Simulation summary

compound & space group & system & theory & remark & result \\
\hline
Al11As7Te6(100) surface & F-43m, #216 & - & r2SCAN & may be polar & specific surface energy 0.8 J m-2 \\
Ho4OsBr4 & C2/c, #15 & - & HSE06 & 4f levels left out & computed direct gap Eg^dir 1.31 eV; computed SOC-corrected band gap 1.14 eV; computed direct band gap with SOC 1.17 eV \\
SrAs2Se4 & P1 & - & HSE06 & - & computed direct gap Eg^dir 1.68 eV; computed SOC-corrected band gap 1.45 eV \\
Ti2Zr2GeSi & P4mm & - & PBEsol & - & bulk resistivity at room temperature 40 uOhm cm \\
zinc telluride & - & - & r2SCAN & - & Fröhlich-model mass m* of valence-band holes 0.49 mₑ; Fröhlich-model mass m* of conduction electrons 0.12 mₑ \\
BaY2PdO5 & P4/mbm, #127 & calculated at 300 K & r2SCAN & - & median phonon mean free path for heat conduction 9.0 nm; median group velocity of heat-carrying phonons 2.7 km/s; median relaxation time τ of the heat carriers 3.9 ps \\
Mg5Pd6Sn & P2/m, #10 & - & WC & - & density of states within about 0.4 eV of the Fermi energy 0.379 states/eV per atom \\
InAsO4 & I41/a & - & r2SCAN & - & elastic constant C16 0.9 GPa \\